Simulation summary

According to r2SCAN+U, CeI2Br (P21/m) has an EFG Vzz (Br) of -10.9 ×10²¹ V/m², a quadrupole asymmetry parameter for bromine of 0.37, a magnitude of CQ(Br) of 81.4 MHz and a position of the highest-frequency peak in the bromine NQR spectrum of 41.6 MHz. According to r2SCAN+U, Cs2WF6 (P-3m1) has an EFG Vzz (Cs) of 1.11 ×10²¹ V/m², a quadrupole asymmetry parameter for cesium of 0.00, a magnitude of CQ(Cs) of 0.092 MHz, a position of the highest-frequency peak in the cesium NQR spectrum of 0.020 MHz, an EFG Vzz (W) of 39.7 ×10²¹ V/m² and a quadrupole asymmetry parameter for tungsten of 0.00. According to r2SCAN, barium copper germanide (BaCu6Ge2) (P4/mmm) has an EFG Vzz (Ba) of -5.01 ×10²¹ V/m², a quadrupole asymmetry parameter for barium of 0.00, a magnitude of CQ(Ba) of 28.6 MHz, a position of the highest-frequency peak in the barium NQR spectrum of 14.3 MHz, an EFG Vzz (Ge) of 2.42 ×10²¹ V/m² and a quadrupole asymmetry parameter for germanium of 0.00. At the r2SCAN+rVV10 level, HfGe2F8 (C2/m) shows an EFG Vzz (Hf) of 6.70 ×10²¹ V/m², a quadrupole asymmetry parameter for hafnium of 0.92, a magnitude of CQ(Hf) of 546 MHz, a position of the highest-frequency peak in the hafnium NQR spectrum of 106 MHz, an EFG Vzz (Ge) of -21.2 ×10²¹ V/m² and a quadrupole asymmetry parameter for germanium of 0.04. According to r2SCAN, intermetallic Sc3RhPt2Ga3 (P-62m) has an EFG Vzz (Ga) of 4.65 ×10²¹ V/m², a quadrupole asymmetry parameter for gallium of 0.13, a magnitude of CQ(Ga) of 19.2 MHz and a position of the highest-frequency peak in the gallium NQR spectrum of 9.63 MHz. At the r2SCAN+U+rVV10 level, rubidium chromium fluoride (RbCr2F12) (P1) shows an EFG Vzz (Rb) of 1.60 ×10²¹ V/m², a quadrupole asymmetry parameter for rubidium of 0.20, a magnitude of CQ(Rb) of 5.18 MHz and a position of the highest-frequency peak in the rubidium NQR spectrum of 2.61 MHz. At the r2SCAN+rVV10 level, Rb2OsCl4F2 (I4/mmm) shows an EFG Vzz (Rb) of -2.05 ×10²¹ V/m², a quadrupole asymmetry parameter for rubidium of 0.00, a magnitude of CQ(Rb) of 6.63 MHz, a position of the highest-frequency peak in the rubidium NQR spectrum of 3.31 MHz, an EFG Vzz (Cl) of 17.2 ×10²¹ V/m² and a quadrupole asymmetry parameter for chlorine of 0.32. At the r2SCAN level, intermetallic Zr3IrAu2Zn3 (P-62m) shows an EFG Vzz (Zr) of 1.42 ×10²¹ V/m², a magnitude of CQ(Zr) of 6.06 MHz, a position of the highest-frequency peak in the zirconium NQR spectrum of 1.78 MHz, an EFG Vzz (Zn) of -1.51 ×10²¹ V/m² and a quadrupole asymmetry parameter for zinc of 0.83. According to r2SCAN, MgIn4Sn4 (I4/mmm) has an EFG Vzz (Mg) of -0.39 ×10²¹ V/m², a quadrupole asymmetry parameter for magnesium of 0.00, a magnitude of CQ(Mg) of 1.87 MHz, a position of the highest-frequency peak in the magnesium NQR spectrum of 0.562 MHz, an EFG Vzz (In) of 2.47 ×10²¹ V/m² and a quadrupole asymmetry parameter for indium of 0.50. According to r2SCAN, intermetallic Y2Ir3Cu (R-3m) has an EFG Vzz (Y) of -0.88 ×10²¹ V/m², a quadrupole asymmetry parameter for yttrium of 0.00, an EFG Vzz (Cu) of -4.19 ×10²¹ V/m², a quadrupole asymmetry parameter for copper of 0.00, a magnitude of CQ(Cu) of 22.3 MHz and a position of the highest-frequency peak in the copper NQR spectrum of 11.1 MHz. At the r2SCAN+rVV10 level, C6H3Cl2OTl (P21/c) shows an EFG Vzz (Tl) of -13.4 ×10²¹ V/m², a quadrupole asymmetry parameter for thallium of 0.17, an EFG Vzz (O) of 13.2 ×10²¹ V/m², a quadrupole asymmetry parameter for oxygen of 0.64, a magnitude of CQ(O) of 8.15 MHz and a position of the highest-frequency peak in the oxygen NQR spectrum of 2.29 MHz. At the r2SCAN level, intermetallic YPd2Cu2Ag (Imm2) shows an EFG Vzz (Cu) of -5.71 ×10²¹ V/m², a quadrupole asymmetry parameter for copper of 0.35, a magnitude of CQ(Cu) of 30.4 MHz, a position of the highest-frequency peak in the copper NQR spectrum of 15.5 MHz, an EFG Vzz (Ag) of -2.73 ×10²¹ V/m² and a quadrupole asymmetry parameter for silver of 0.61. At the r2SCAN level, strontium tantalum oxide (SrTaO3) (Imma) shows an EFG Vzz (Sr) of -0.71 ×10²¹ V/m², a quadrupole asymmetry parameter for strontium of 0.45, a magnitude of CQ(Sr) of 5.26 MHz, a position of the highest-frequency peak in the strontium NQR spectrum of 0.862 MHz, an EFG Vzz (Ta) of 0.40 ×10²¹ V/m² and a quadrupole asymmetry parameter for tantalum of 0.62. According to r2SCAN, manganese iron aluminum carbide (Mn2Fe4Al2C) (P4/mmm) has an EFG Vzz (Mn) of -7.59 ×10²¹ V/m², a quadrupole asymmetry parameter for manganese of 0.05, a magnitude of CQ(Mn) of 60.5 MHz, a position of the highest-frequency peak in the manganese NQR spectrum of 18.1 MHz, an EFG Vzz (Al) of 0.13 ×10²¹ V/m² and a quadrupole asymmetry parameter for aluminum of 0.00. At the r2SCAN level, silver indium hafnium sulfide (AgInHfS4) (Imma) shows an EFG Vzz (Ag) of 1.21 ×10²¹ V/m², a quadrupole asymmetry parameter for silver of 0.08, an EFG Vzz (In) of 8.99 ×10²¹ V/m², a quadrupole asymmetry parameter for indium of 0.33, a magnitude of CQ(In) of 168 MHz and a position of the highest-frequency peak in the indium NQR spectrum of 27.7 MHz. At the r2SCAN+U level, cesium iron molybdenum oxide (CsFeMo2O8) (P-3m1) shows an EFG Vzz (Cs) of -3.92 ×10²¹ V/m², a quadrupole asymmetry parameter for cesium of 0.00, a magnitude of CQ(Cs) of 0.325 MHz, a position of the highest-frequency peak in the cesium NQR spectrum of 0.070 MHz, an EFG Vzz (Fe) of -0.37 ×10²¹ V/m² and a quadrupole asymmetry parameter for iron of 0.03.